DFT results

CrSnF4 (I4_1md, No. 109)
functional: r2SCAN+U
m*_DOS (electrons): 2.9 m0
effective density of states in the conduction band at 300 K: 1.2e+20 cm^-3
separation between the lowest conduction band and the next one of the same spin: 0.43 eV
energy distance to the bottom of the conduction band of opposite spin: 0.73 eV
hole effective mass m_p*: 12 m0
m_h* (DOS): 15 m0

9R-BaMnO3 (R-3m, No. 166)
functional: r2SCAN+U
m*_DOS (electrons): 15 m0
effective density of states in the conduction band at 300 K: 1.4e+21 cm^-3
separation between the lowest conduction band and the next one of the same spin: 0.00 eV
hole effective mass m_p*: 3.2 m0
m_h* (DOS): 2.7 m0
N_v at 300 K: 1.1e+20 cm^-3

LiW6CCl18 (P1, No. 1)
functional: r2SCAN+U
m*_DOS (electrons): 7.7 m0
effective density of states in the conduction band at 300 K: 5.3e+20 cm^-3
separation between the lowest conduction band and the next one of the same spin: 0.00 eV
energy distance to the bottom of the conduction band of opposite spin: 0.01 eV
hole effective mass m_p*: 37 m0
m_h* (DOS): 8.7 m0

KLiBaBr4 (P21/m)
functional: r2SCAN+rVV10
m*_DOS (electrons): 0.56 m0
effective density of states in the conduction band at 300 K: 1e+19 cm^-3
energy difference between the first and second conduction bands: 0.56 eV
hole effective mass m_p*: 1.2 m0
m_h* (DOS): 3.1 m0
N_v at 300 K: 1.3e+20 cm^-3

CsLi2TeCl (I4mm)
functional: r2SCAN+rVV10
m*_DOS (electrons): 0.47 m0
effective density of states in the conduction band at 300 K: 8.2e+18 cm^-3
energy difference between the first and second conduction bands: 0.54 eV
hole effective mass m_p*: 1.2 m0
m_h* (DOS): 7.1 m0
N_v at 300 K: 4.8e+20 cm^-3

Cs3Sr2UTe6 (C2/m)
functional: r2SCAN+rVV10
m*_DOS (electrons): 5.1 m0
effective density of states in the conduction band at 300 K: 2.9e+20 cm^-3
separation between the lowest conduction band and the next one of the same spin: 0.00 eV
hole effective mass m_p*: 3.8 m0
m_h* (DOS): 4.9 m0
N_v at 300 K: 2.7e+20 cm^-3

BaYAgSe3 (Cmcm, No. 63)
functional: r2SCAN+rVV10
m*_DOS (electrons): 0.74 m0
effective density of states in the conduction band at 300 K: 1.6e+19 cm^-3
energy difference between the first and second conduction bands: 0.31 eV
hole effective mass m_p*: 0.65 m0
m_h* (DOS): 0.71 m0
N_v at 300 K: 1.5e+19 cm^-3

PdSe4S2Br2 (P-1, No. 2)
functional: r2SCAN+rVV10
m*_DOS (electrons): 2.8 m0
effective density of states in the conduction band at 300 K: 1.2e+20 cm^-3
energy difference between the first and second conduction bands: 0.97 eV
hole effective mass m_p*: 2.3 m0
m_h* (DOS): 2.9 m0
N_v at 300 K: 1.2e+20 cm^-3